DFT results

| Formula | Symmetry | Theory | Longitudinal acoustic velocity (polycrystalline average) [km/s] | Shear sound speed (polycrystalline) [km/s] | Debye temperature Θ_D from the average sound velocity [K] |
|---|---|---|---|---|---|
| RbKNaAs | F-43m | MACE-MPA-0 (machine-learned potential) | 2.952 | 1.375 | 148.3 |